Simulation summary

Task: estimate the HSE06 result for Y2AgTe (space group Cmcm).
Answer: unit cell volume 436.0 Å³, number of atoms in the cell 16 and volume per atom 27.25 Å³

Q: What does r²SCAN give for potassium digermanate (K2Ge2O5) (space group P2_1/c)?
A: The unit cell volume is 634.3 Å³ and the number of formula units Z is 4.

Q: What does r²SCAN give for half-Heusler TiPtGe (space group F-43m)?
A: The unit cell volume is 210.6 Å³, the number of formula units Z is 4 and the volume per atom is 17.55 Å³.

Task: estimate the SevenNet-l3i5 (machine-learned potential) result for wolframite-type scandium tantalate.
Answer: unit cell volume (12 atoms) 143.8 Å³ and volume per atom 11.99 Å³

Task: estimate the MACE-MPA-0 (machine-learned potential) result for LaNbO4 (space group Cmc21).
Answer: unit cell volume 341.0 Å³ and number of formula units Z 4

Task: estimate the r²SCAN result for VPdPt (space group Cmcm).
Answer: unit cell volume 173.0 Å³, number of formula units Z 4 and volume per atom 14.42 Å³

Task: estimate the HSE06 result for Hf7TiO16 (space group P1).
Answer: unit cell volume 265.2 Å³ and number of formula units Z 1

Task: estimate the r²SCAN result for ScPdSn (space group P-62c).
Answer: unit cell volume (18 atoms) 349.4 Å³

Q: What does MEAM (force field) give for Li (space group Fm-3m)?
A: The unit cell volume is 85.02 Å³ and the number of atoms in the cell is 4.

Task: estimate the r²SCAN+rVV10 result for NaLiAl3SbTe4 (space group Pm).
Answer: unit cell volume (20 atoms) 606.8 Å³ and volume per atom 30.34 Å³

Q: What does PBEsol give for Fe2PtPdNi4 (space group Pmm2)?
A: The unit cell volume is 94.96 Å³ and the number of formula units Z is 1.

Q: What does r²SCAN+rVV10 give for C10H12N4O4 (space group P21)?
A: The unit cell volume is 506.4 Å³ and the number of atoms in the cell is 60.